Compound  Space group  System  Functional  Remark  Result
wurtzite ZnO  P63mc  interstitial As  HSE06  further charges may be stable  (3+/1+) charge transition level above the VBM 2.03 eV; (3+/1+) charge transition level below the CBM 0.50 eV; (1+/0) charge transition level above the VBM 2.17 eV; (1+/0) charge transition level below the CBM 0.36 eV
CuP$_{2}$Se  Pbca  Br at the Se position (Br$_{Se}$)  DD-RSH-CAM  further charges may be stable  (0/1-) charge transition level above the VBM 0.88 eV; (0/1-) charge transition level below the CBM 0.63 eV